Computed values

[SCAN+rVV10] monoclinic MoZnS4 (space group P2/c, no. 13) (remark: doubtful: the cell isn't fully relaxed): unit-cell volume = 244.6 Å³, number of formula units Z = 2
[DFT-PBEsol] orthorhombic Ti2ZrSb (space group Cmcm, no. 63): unit-cell volume = 308.0 Å³, number of atoms in the cell = 16, volume per atom = 19.25 Å³
[r2SCAN+rVV10] rhombohedral La2CaGeCl4 (space group R-3m, no. 166): unit-cell volume (hexagonal axes, Z = 3) = 701.5 Å³, volume per atom = 29.23 Å³
[DFT-PBEsol] trigonal Ga4NP3 (space group P3m1, no. 156): unit-cell volume = 142.6 Å³, number of atoms in the cell = 8
[r2SCAN+U+rVV10] Cs4NdH2S2 (space group P-3m1): unit-cell volume (9 atoms) = 323.5 Å³
[DFT-PBEsol] V4AgAlC2 (space group P-6m2): unit-cell volume (Z = 1) = 95.62 Å³
[PET-OMAD-S (machine-learned potential)] hexagonal InAg3 (space group P-6m2, no. 187): unit-cell volume = 72.62 Å³, number of formula units Z = 1, volume per atom = 18.16 Å³
[SevenNet-0 (machine-learned potential)] MgZnIn4O8 (space group F-43m): unit-cell volume = 743.3 Å³, number of atoms in the cell = 56
[PET-MAD-S 1.6 (machine-learned potential)] monoclinic Sc6PSb5 (space group C2/m, no. 12): unit-cell volume (24 atoms) = 585.5 Å³
[PBE+U] orthorhombic V2CaSr2O6 (space group Imm2, no. 44): unit-cell volume (22 atoms) = 306.2 Å³, volume per atom = 13.92 Å³
[DFT-PBEsol] rhombohedral LaBa2SbO6 (space group R-3, no. 148): unit-cell volume (hexagonal axes) = 477.0 Å³, number of atoms in the cell = 30
[DFT-r2SCAN] cubic Al7Ag (space group Fm-3m, no. 225): unit-cell volume (Z = 4) = 515.8 Å³, volume per atom = 16.12 Å³